1. rutile MoO2 (P42/mnm), -1.5% biaxial strain in the (110) plane: TM net moment 0.7 μB per atom
2. Zn3(BO3)2 (P-1): HSE06 net moment 0.0 μB per atom
3. orthorhombic YMnScS4 (Imma, No. 74): r2SCAN net moment 0.0 μB per atom
4. Eu3S4 (I-43d): B3LYP net moment 2.7 μB per atom
5. tetragonal La8Ge5Se (I-4, No. 82): r2SCAN net moment 0.1 μB per atom
6. KTlMnSnI6 (R3), on the lattice of TlAgMnSnI6: LDA net moment 0.5 μB per atom
7. orthorhombic indium monosulfide: vdW-DF-cx net moment 0.0 μB per atom
8. trigonal AgBiNiF6 (P-31c, No. 163): r2SCAN+U net moment 0.0 μB per atom
9. orthorhombic YAcCr2O8 (F222, No. 22): r2SCAN+U net moment 0.2 μB per atom
10. orthorhombic CoGaGe2 (Cmcm, No. 63): r2SCAN net moment 0.1 μB per atom
11. triclinic Mg2InWO6 (P1, No. 1): r2SCAN+U net moment 0.1 μB per atom
12. tetragonal Ce2Fe2O3S2 (I4/mmm, No. 139): r2SCAN net moment 0.7 μB per atom
13. SrLa2Ru (R3m): r2SCAN net moment 0.0 μB per atom
14. HfZr3O8 (I-42m): r2SCAN net moment 0.0 μB per atom
15. rhombohedral CaOsF6 (R-3, No. 148): r2SCAN net moment 0.0 μB per atom
16. InGa2SnO6 (Pnnm): r2SCAN net moment 0.0 μB per atom
17. triclinic NaCu2HfCl8 (P-1, No. 2): r2SCAN+rVV10 net moment 0.0 μB per atom
18. rhombohedral La4N3 (R-3m, No. 166): r2SCAN+rVV10 net moment 0.1 μB per atom
19. PbCdNiO4 (Imma): r2SCAN+U net moment 0.0 μB per atom
20. monoclinic MnNiV2O7 (C2, No. 5), uniaxial strain ε = -1.5% along [001]: r2SCAN (remark: not the ground state) net moment 0.6 μB per atom
21. tetragonal cerium fluorosulfide (P4/nmm, No. 129), +1.5% (001) biaxial strain: r2SCAN net moment 0.3 μB per atom
22. tetragonal Rh2Co4AlGa5 (I4/mmm, No. 139): optB86b-vdW net moment 0.1 μB per atom
23. rhombohedral aluminum sulfide (R-3c, No. 167): r2SCAN net moment 0.0 μB per atom
24. triclinic Mn3HgTe4 (P1, No. 1), uniaxial strain ε = +1.5% along [010]: r2SCAN+rVV10 net moment 0.0 μB per atom